crystal; space group; theory; calculated band gap with spin-orbit coupling [eV]
Pd12Au3Ga; No. 123; DFT-r2SCAN; 0.00
RbNiNpSe3; No. 11; r2SCAN+rVV10; 0.00
Zr4SnGeC2; No. 187; DFT-r2SCAN; 0.00
LaPtGe2; No. 71; DFT-r2SCAN; 0.00
Ru2Ir3; No. 15; DFT-r2SCAN; 0.00
Sc6AuBi2; No. 189; DFT-r2SCAN; 0.00
SrCoIrP2; No. 119; DFT-r2SCAN; 0.00
In2Te; Cmcm; DFT-HSE06; 0.00
La6Ag5Sb; No. 71; DFT-r2SCAN; 0.00
Ta2V3B2; C2/m; DFT-r2SCAN; 0.00